| formula | symmetry | functional | remark | net magnetic moment [μB/formula unit] |
|---|---|---|---|---|
| Al2MnNi | P4/mmm | PBE | - | 2.15 |
| O9Si4Sr | C2/m | r2SCAN | - | 0.00 |
| AuBrCs3 | Ama2 | rev-vdW-DF2 | - | 0.00 |
| NaFeO2 | R-3m | r2SCAN | other calculations of this phase find no net moment | 5.00 |
| Cu5Li2S5 | C2 | r2SCAN | - | 0.00 |
| ZrNbSi | I4/mmm | r2SCAN | - | 0.00 |
| Hf3Ni4V | P4/mmm | HSE06 | another spin order may be lower | 3.49 |
| Ca2CuO14Os4Y | C2 | r2SCAN+U | the magnetic order is undecided | 0.00 |
| Li3O4W | P-1 | r2SCAN+U | - | 0.00 |
| AgCdInSe3 | Cm | r2SCAN+rVV10 | - | 0.00 |
| CeCo2AsN | Cmcm | r2SCAN | - | 0.00 |
| Ag3IrPt4 | P3m1 | TASK | another spin order may be lower | 2.08 |
| AlH6LiSr | F-43m | r2SCAN | - | 0.00 |
| CuAu-ordered CuInS2 | P-4m2 | HSE06 | - | 0.00 |
| Cu3K3P2 | R-3m | r2SCAN+rVV10 | - | 0.00 |
| CoFeTi2 | P4/mmm | SCAN | - | 0.98 |
| BaCaFeO5Sr | Imm2 | PBEsol+SOC | doubtful: the k-mesh, or the interpolation on it, may be too coarse; another spin order may be lower | 2.75 |
| In2S6Zn3 | P3m1 | r2SCAN+rVV10 | - | 0.00 |
| Ni4Se2Si | P21/m | r2SCAN+rVV10 | the magnetic order is undecided | 0.08 |
| B6Gd | Pm-3m | HSE06+D3 | in its own antiferromagnetic order | 0.00 |
| Br4F2IrRb2 | I4/mmm | r2SCAN+rVV10 | - | 1.00 |
| CaO6SrTa2 | Pmc21 | r2SCAN | - | 0.00 |
| Ba2Ni3O7Y | Pmmm | PBE+U | other calculations of this phase find no net moment | 5.00 |
| CdGd2Pd2 | P4/mbm | r2SCAN | - | 0.00 |
| Li2BeTiO4 | C2221 | r2SCAN | - | 0.00 |
| Y6SnS4 | Cmcm | r2SCAN | - | 0.00 |
| CoPt | P4/nmm | r2SCAN | - | 2.31 |
| AuClLi2 | R-3m | r2SCAN | - | 0.00 |
| FeTiO3 | P-1 | r2SCAN+U+rVV10 | - | 0.00 |
| S2Sc2Te | Immm | HSE06 | - | 0.00 |
| CrH2 | Fm-3m | PBEsol | not the ground state; doubtful | 0.00 |
| La3AlTiSe7 | P63 | r2SCAN+rVV10 | - | 2.00 |